According to DFT-r2SCAN, GdAlO<sub>3</sub> perovskite (100) in Pnma (terminated by 2 O over Gd, Al<sub>2</sub>O<sub>2</sub>, Gd, 2 O, 2 O, Gd and Al<sub>2</sub>O) has a moment within spheres of topmost atoms (Gd) of 6.83 μB.